Q: What does r2SCAN with hybrid band edges give for an amorphous AlScO3/4H-SiC stack (remark: a learned potential made the glass; this method failed a lab check: barrier for electrons)?
A: The conduction band offset (barrier for electrons) is 1.08 eV.

Q: What does r2SCAN meta-GGA give for Zr2SbAs (space group R3m)?
A: The average Bader volume per Zr atom is 15.7 Å3, the average Bader volume per Sb atom is 32.1 Å3 and the average Bader volume per As atom is 26.1 Å3.

Q: What does GFN1-xTB (tight binding) give for ordered AlP0.25As0.5Sb0.25 (space group I-4)?
A: The Voigt–Reuss–Hill shear modulus is 27.73 GPa, the Young's modulus E in the Hill approximation is 73.47 GPa, the elastic stiffness c11 is 94.41 GPa, the elastic stiffness c12 is 58.64 GPa, the elastic stiffness c13 is 58.01 GPa and the elastic stiffness c33 is 91.61 GPa.

Q: What does r2SCAN+rVV10 give for BaAgSb(10-10) (P63/mmc)/La2SiO5(010) (P21/c)?
A: The work of separation is 0.46 J m⁻², the shortest nearest-neighbour distance across the interface is 2.43 Å and the interfacial dipole shift is 0.44 eV.

Q: What does r2SCAN with HSE06 band edges give for Ni2Si on a Si(111) substrate, with P segregated at the interface (remark: this method failed its lab check)?
A: The n-SBH is -0.02 eV and the p-SBH is 1.13 eV.

Task: estimate the r2SCAN meta-GGA result for Ba2Au3Sn4Bi (space group P-4m2).
Answer: bulk modulus K 59 GPa

Task: estimate the r2SCAN meta-GGA result for potassium lithium tin fluoride (KLi2SnF8) (space group P-1).
Answer: 2p-projected electron count per F site in the occupied bands 5.6 and centre of gravity of the occupied F 2p states with respect to the top of the valence band -1.74 eV

Task: estimate the r2SCAN meta-GGA result for magnesium platinum germanide (MgPt5Ge) (space group P4/mmm).
Answer: ε_2^inter(0.5 eV) 34, ε_2^inter(0.75 eV) 41, ε_2^inter(1 eV) 30, ε_2^inter(1.25 eV) 27, ε_2^inter(1.5 eV) 37 and ε_2^inter(2 eV) 25